At the r2SCAN level, CsBrF2 (space group R-3m) (on the lattice of CsClF2) shows a calculated electronic band gap of 3.75 eV.
According to r²SCAN+U+rVV10, Co6 O7 (space group C2/m) has a calculated electronic band gap of 0.51 eV.
According to HSE06, Al1 B3 Ga2 N2 Sb4 (space group Cm) has a calculated electronic band gap of 0.00 eV.
At the TASK level, Pd3 Sc2 Y1 (space group P4/mmm) (under biaxial strain of +1.6% in the (001) plane, other dimensions fixed) shows a calculated electronic band gap of 0.00 eV.
According to OFR2, Au1 Ga1 Sr1 Zn2 (space group Imm2) (at the lattice parameters of SrCuZn2Ga) has a calculated electronic band gap of 0.00 eV.
At the optPBE-vdW level, Ca3 F8 Pb1 (space group Pm-3m) shows a calculated electronic band gap of 5.12 eV.
At the rVV10 level, Al4 Br2 Cl1 I1 S4 (space group P1) shows a calculated electronic band gap of 2.70 eV.
According to HSE06, Au2SiS3 (space group Cmc21) has a calculated electronic band gap of 1.88 eV.
According to HSE06, Mo1 N28 Si14 W6 (space group R3) has a calculated electronic band gap of 2.54 eV.
According to r2SCAN, calcium metavanadate (CaV2O6) (space group Pmn21) has a calculated electronic band gap of 2.80 eV.
At the HISS level, O1 Sr1 Y1(001) (space group C2/m) (7.8 Å thick) shows a calculated electronic band gap of 0.00 eV.
At the HSE06 level, C9H14O6 (space group P21) shows a calculated electronic band gap of 5.98 eV.
According to HSE06, Rb2 S1 Se2 Sn1 (space group P-1) has a calculated electronic band gap of 2.91 eV.
According to r²SCAN+rVV10, Ac1 Fr1 S2 (space group R-3m) has a calculated electronic band gap of 2.91 eV.
At the HSE06 level, Al1 Na1 Np1 O5 (space group C2/c) shows a calculated electronic band gap of 3.74 eV.
At the HSE06+D3(BJ) level, C14H10N4S4 (space group C2/m) (under uniaxial strain of -2.4% in the [001] direction) shows a calculated electronic band gap of 0.00 eV.
According to HSE06, Mg(N3)2·6H2O (space group Fmmm) has a calculated electronic band gap of 6.01 eV.
At the ωB97X level, Ag1 Au1 Cl6 (space group P312) (1.5 GPa) (remark: doubtful) shows a calculated electronic band gap of 5.41 eV.
According to HSE06, Cr1 Hg1 Ir1 O6 (space group C2) has a calculated electronic band gap of 0.69 eV.
According to G0W0 with spin-orbit coupling, Bi1 Ca1 O6 Sr1 Y1 (space group P-1) has a calculated electronic band gap of 4.42 eV.
At the r2SCAN level, Sr6Cr2RuO12 (space group C2/m) shows a calculated electronic band gap of 0.00 eV.
According to r²SCAN+rVV10, RbSnS4 (space group P21/c) has a calculated electronic band gap of 1.75 eV. Measurements on RbSnS4 (α) find a band gap of 2.22 eV (monoclinic).
According to PBEsol, the (001) surface of HfTe2Cl2 (space group C2/m) (12.9 Å film) has a calculated electronic band gap of 0.40 eV.
According to HSE06, Mo(SO4)2 (space group P-1) has a calculated electronic band gap of 1.93 eV.
At the LDA level, Al2 Bi3 Ga1 H3 Rb3 (space group R3) (under uniaxial strain of +1% in the [1-100] direction) shows a calculated electronic band gap of 0.17 eV.
According to HSE06, Al5 Ni1 Pd1 Sr1 (space group Imm2) has a calculated electronic band gap of 0.00 eV.
At the HSE06 level, NaUBr6 (space group C2/c) shows a calculated electronic band gap of 2.98 eV.
According to PBEsol, Pt2 Sc1 Zn1 (space group Fmmm) (remark: doubtful: it relaxed to a cell whose proportions differ from the given one's by over 8%) has a calculated electronic band gap of 0.00 eV.
According to LDA, AgSbSn (space group I4mm) has a calculated electronic band gap of 0.00 eV.
According to r2SCAN, Ir4 Pt1 Rh4 (space group I4/mmm) has a calculated electronic band gap of 0.00 eV.
According to HSE06, zinc perrhenate (ZnRe2O8) (space group P-3m1) has a calculated electronic band gap of 5.58 eV.
According to r2SCAN, Cd1 Mo3 Se4 (space group P-1) has a calculated electronic band gap of 0.17 eV.